At the r²SCAN level, orthorhombic TlAuCl2 (Cmme) shows a net magnetic moment of 0.00 μB/formula unit.
At the r²SCAN level, monoclinic Ti4Co3Pd (C2/m) (remark: another spin order may be lower) shows a net magnetic moment of 2.19 μB/formula unit.
At the GGA-PBE level, CrFe2Si (Fm-3m) (remark: other calculations of this phase find no net moment) shows a net magnetic moment of 2.0 μB/formula unit.
According to HSE, Tb3In5S12 (P21/m) (remark: 4f moments left out) has a net magnetic moment of 0.00 μB/formula unit.